Within r2SCAN with HSE06 band edges, F on the O site in Ti$_3$GeO$_8$ (C222) (8l site at (0.25, 0.46, 0.75)) (remark: further charges may be stable) is found to have a zero-phonon line for hole capture in charge state 0 of 3.68 eV, a lattice reorganization energy λ (h⁺ capture, initial q = 0) of 0.68 eV, a mean phonon energy of the q → q + 1 hole-capture transition with q = 0 of 90 meV, a lower-bound estimate of the Huang–Rhys parameter S for hole trapping in charge state 0 of 7.6, a classical barrier ΔE$_b$ for non-radiative hole capture in the 0 charge state of 3.32 eV and a free-to-bound emission peak (radiative hole capture, initial q = 0) of 3.00 eV. Cl on the S site in Sr$_2$P$_2$S$_6$ (P2$_1$/c) (crystallographic site 4e, x/a = 0.36, y/b = 0.5, z/c = 0.26) was studied in r2SCAN with HSE06 band edges (remark: further charges may be stable), where its zero-phonon line for hole capture in charge state -1 equals 2.14 eV, its lattice reorganization energy λ (h⁺ capture, initial q = -1) equals 0.88 eV, its mean phonon energy of the q → q + 1 hole-capture transition with q = -1 equals 28 meV, its lower-bound estimate of the Huang–Rhys parameter S for hole trapping in charge state -1 equals 31.1, its classical barrier ΔE$_b$ for non-radiative hole capture in the -1 charge state equals 0.46 eV and its free-to-bound emission peak (radiative hole capture, initial q = -1) equals 1.27 eV.